FrNaHgTe₂ (Cmme) was studied in r2SCAN+rVV10, where its field gradient Vzz (Fr) equals 4.36 ×10²¹ V/m², its field gradient's asymmetry (Fr) equals 0.99, its field gradient Vzz (Na) equals -0.32 ×10²¹ V/m², its field gradient's asymmetry (Na) equals 0.61, its quadrupole coupling size (Na) equals 0.804 MHz and its highest NQR line (Na) equals 0.427 MHz.

Within DFT (r2SCAN), MgAlF₆ (Fm3̄m) is found to have a field gradient Vzz (Mg) of 0.00 ×10²¹ V/m², a field gradient Vzz (Al) of 0.00 ×10²¹ V/m², a field gradient Vzz (F) of 4.67 ×10²¹ V/m² and a field gradient's asymmetry (F) of 0.00.